Calculations on RbNa2ScF6 in R3c with r2SCAN meta-GGA yield a volume of the conventional unit cell (hexagonal axes, Z = 6) of 900.0 Å³ and a volume per atom of 15.00 Å³. With DFT (PBEsol), we obtain for SrMgLa2 in Pmm2 a volume of the conventional unit cell of 138.9 Å³ and a number of atoms in the cell of 4. Calculations on Na2Si2S5 in Cmcm with r2SCAN+rVV10 yield a volume of the conventional unit cell (72 atoms) of 1639 Å³. Calculations on Bi2Te2Se in R-3m with PET-OMat-S+D3(BJ) (machine-learned potential) yield a volume of the conventional unit cell (hexagonal axes, 15 atoms) of 474.2 Å³. With PET-OMat-S (machine-learned potential), we obtain for AuPd2AgSn2 in P3m1 a volume of the conventional unit cell (Z = 1) of 111.7 Å³. Calculations on Hf4In2CO in P-3m1 with r2SCAN meta-GGA yield a volume of the conventional unit cell (Z = 1) of 137.2 Å³. Calculations on Li6CdGe3Te2Se4S4 in P1 with r2SCAN meta-GGA yield a volume of the conventional unit cell (20 atoms) of 477.2 Å³. With PET-MAD-S 1.6+D3(BJ) (machine-learned potential), we obtain for CsKTl2Se4 in I4 a volume of the conventional unit cell of 1506 Å³ and a number of formula units Z of 6. Calculations on Ni3Li in Pm-3m with DFT (PBEsol) yield a volume of the conventional unit cell of 41.51 Å³, a number of atoms in the cell of 4 and a volume per atom of 10.38 Å³. With DFT-LDA, we obtain for TiMoAlC in P-3m1 a volume of the conventional unit cell (8 atoms) of 104.6 Å³. Calculations on FeCoNi2B4 in Pm with SevenNet-l3i5 (machine-learned potential) yield a volume of the conventional unit cell (8 atoms) of 64.24 Å³. Calculations on fcc palladium with DFT (PBEsol) yield a volume of the conventional unit cell of 58.20 Å³ and a number of atoms in the cell of 4.